C₇H₇BrO₄ (space group P1̄) | rVV10 | cell volume (Z = 2) 397.2 Å³ | volume per atom 10.45 Å³
ScHf3C4 (space group P2/c) | DFT-r2SCAN | cell volume 200.5 Å³ | number of formula units Z 2
YBe₂C₂ (space group P3̄m1) | DFT-r2SCAN | cell volume 52.75 Å³ | number of formula units Z 1 | volume per atom 10.55 Å³
NbSiS (space group Immm) | DFT-PBE | cell volume 198.7 Å³ | number of atoms in the cell 12